DFT results

r²SCAN+rVV10 run on glassy B2O3–Y2O3–SiO2 (59.1 mol% B2O3, 14.8 mol% Y2O3, 26.1 mol% SiO2) (remark: a learned potential made the glass) finished: electronic dielectric constant = 2.56, static dielectric constant κ = 6.17
r²SCAN+rVV10 run on RbLuGeSe3 (P21/m) finished: formation energy relative to the convex hull = 5 meV per atom, E_coh per atom = 4.32 eV atom⁻¹, mass per unit volume = 5.35 g/cm3
r²SCAN+D3(BJ)-ATM run on MgBiS2I (C2/m) (remark: doubtful: it includes the strain energy of another functional's geometry) finished: formation enthalpy = -1.06 eV atom⁻¹
r2SCAN meta-GGA run on Hf4PtGe (P4/mcc) finished: electric field gradient (EFG) Vzz at germanium nuclei = 13.1 ×10²¹ V/m², Ge-site field-gradient asymmetry parameter = 0.00
r2SCAN meta-GGA run on glassy Al2O3–MgO (47.1 mol% Al2O3, 52.9 mol% MgO) (remark: a learned potential made the glass) finished: dielectric constant κ (static) = 8.872
r2SCAN meta-GGA run on Ti3GeC (Cmcm) finished: N(EF) = 0.61 per eV per atom
r2SCAN meta-GGA run on Rb2Cr2O7 (C2/c) finished: energy separation ΔE to the next valence band = 0.00 eV
DFT (PBEsol) run on BaIrRhSi2 (I-4m2), (100)-oriented surface, thickness t = 4.1 Å finished: surface energy σ = 1.57 J/m²
HSE06 hybrid DFT run on Sr3UN4 (P2/c) finished: computed bandgap energy = 2.58 eV
r²SCAN+rVV10 run on C12H13N3O4S (P-1) finished: 2p orbital population per C atom (occupied states) = 2.6, occupied C 2p band centre relative to the VBM = -5.69 eV, 1s orbital population per H atom (occupied states) = 0.7, occupied H 1s band centre relative to the VBM = -6.03 eV, 2p orbital population per O atom (occupied states) = 4.4, occupied O 2p band centre relative to the VBM = -4.16 eV
r²SCAN+rVV10 run on Mg3In2F8 (C2/m) finished: pressure coefficient of the band gap dE_g/dP = -220 meV/GPa, computed band-gap deformation potential dE_g/d ln V = 3.84 eV, computed direct-gap volume deformation potential aV = 2.66 eV, bulk modulus B = 17.5 GPa
r2SCAN meta-GGA run on Mo5Ge3 (I4/mcm), [100]–[001] shear strain: +0.75% finished: near-Fermi-level density of states (DOS, window half-width ≈ 0.4 eV) = 0.634 states/eV per atom, strain-induced change in total energy = 0.243 meV per atom, shear stress component = 0.698 GPa
r2SCAN meta-GGA run on Cu3PSe4 (P-43m) finished: magnetization M = 0.00 Bohr magnetons per atom
r²SCAN+rVV10 with HSE06 band edges run on C6H7NO2S (Pc), O vacancy, Wyckoff position 2a at (0.67, 0.15, 0.26), chemical potentials set by the host's decomposition phases (remark: further charges may be stable) finished: E_form (EF at midgap) = 0.12 eV
r²SCAN+rVV10 run on Rb3Au3Sb2 (R-3m), (0001)-oriented surface, top layer half a layer of Rb, then Sb, from the bulk band edges finished: surface IP = 2.93 eV
DFT (PBEsol) run on MnCoNi10 (C2/m) finished: minimum optical phonon frequency ω_min at the Γ point (imaginary modes negative) = 147.4 cm⁻¹